Simulation summary

Calculations on LiTb2FeO6 in R-3 with r²SCAN+U yield a net magnetic moment excluding 4f moments of 0.00 μB per formula unit.
With r²SCAN, we obtain for HoCo12B6 in R-3m a net magnetic moment excluding 4f moments of 9.56 μB per formula unit, a μ₀M (excl. 4f moments) of 0.60 T and a Fermi-level spin polarization in percent (4f moments excluded) of -30.
With r²SCAN, we obtain for Dy3CoAlS7 in P6_3 a net magnetic moment excluding 4f moments of 0.00 μB per formula unit.